Computed values

rVV10 predicts that triclinic Al₂Sn₂Si₂O₁₁ (P1̄) has a unit cell volume of 244.8 Å³, a number of formula units Z of 1 and a volume per atom of 14.40 Å³.

HSE06+D3 gives beta-germanium nitride (P6₃/m) a unit cell volume (Z = 2) of 169.4 Å³ and a volume per atom of 12.10 Å³.

PET-OMat-S (machine-learned potential) predicts that MgCd2ZnTe4 (Cm) has a unit cell volume of 546.1 Å³ and a number of formula units Z of 2.

r2SCAN+rVV10 gives tetragonal Tl₂HgSnS₄ (I4̄2m) a volume of the conventional unit cell of 407.5 Å³ and a number of atoms in the cell of 16.

DFT-PBE predicts that trigonal NaLiIn₂Te₂ (P3̄m1) has a volume of the conventional unit cell of 181.1 Å³, a number of atoms in the cell of 6 and a volume per atom of 30.18 Å³.

DFT-r2SCAN predicts that rock-salt indium nitride (Fm3̄m) has a unit cell volume (8 atoms) of 100.8 Å³.

r2SCAN+U gives Ni13IrO14 (R-3) a unit cell volume (hexagonal axes, Z = 3) of 783.7 Å³.

DFT (LDA) gives monoclinic Ge₂SSe₃ (C2) a cell volume V of 292.9 Å³ and a number of formula units Z of 2.

DFT-r2SCAN predicts that Cs2AgAuTiS4 (C222) has a cell volume of 501.9 Å³, a number of atoms in the cell of 18 and a volume per atom of 27.88 Å³.

DFT-HSE06 gives CaMgZn2Al (I-4m2) a unit cell volume (10 atoms) of 212.2 Å³.

MACE-MPA-0 (machine-learned potential) gives CdIn2Se4 (Aem2) a conventional cell volume of 856.3 Å³ and a number of atoms in the cell of 28.

DFT-r2SCAN predicts that lacunar spinel Ti₄GaS₈ has a unit cell volume (52 atoms) of 990.7 Å³.

BEEF-vdW predicts that HfSc2Au (P4/mmm) has a cell volume V of 86.22 Å³ and a number of formula units Z of 1.

DFT-r2SCAN predicts that hexagonal CsCaCO₃F (P6̄m2) has a unit cell volume of 113.1 Å³ and a number of formula units Z of 1.

DFT-PBEsol gives Cu2In3Ga3P4S4 (I222) a volume of the unit cell of 670.4 Å³ and a number of formula units Z of 2.

r2SCAN+rVV10 predicts that Ba3MgTe2S3 (P63/mcm) has a cell volume (Z = 2) of 537.1 Å³ and a volume per atom of 29.84 Å³.

HSE06+D3(BJ) gives triclinic W₄Se₆TeS (P1) a volume of the unit cell (12 atoms) of 241.8 Å³.

MACE-MPA-0 (machine-learned potential) gives cubic potassium iodide (Fm3̄m) a cell volume of 368.4 Å³, a number of atoms in the cell of 8 and a volume per atom of 46.05 Å³.

MACE-MPA-0+D3(BJ) (machine-learned potential) predicts that tetragonal NaMnAs (P4/nmm) has a cell volume V (6 atoms) of 106.7 Å³.

MACE-MPA-0 (machine-learned potential) gives Pb4Be2S3Se3 (C2/m) a unit cell volume (24 atoms) of 662.3 Å³ and a volume per atom of 27.59 Å³.

DFT-r2SCAN gives monoclinic Ti₃NbAl₂Ru₆ (C2/m) a volume of the unit cell of 342.3 Å³ and a number of formula units Z of 2.

rigid-ion Morse (force field) predicts that Sr2Al2O5 (Immm) (remark: doubtful: it relaxed to a cell whose proportions differ from the given one's by over 8%) has a conventional cell volume (Z = 2) of 347.0 Å³.

DFT-PBE predicts that elpasolite cesium silver indium chloride has a volume of the unit cell (40 atoms) of 1209 Å³.

DFT-r2SCAN gives tetragonal MnIr₂Al₄ (I4₁/amd) a unit cell volume of 417.5 Å³ and a number of atoms in the cell of 28.